Q: What does r²SCAN+rVV10 give for InMnLaSe₃ (space group Pnma, orthorhombic)?
A: The volume is 26.8 Å³/atom.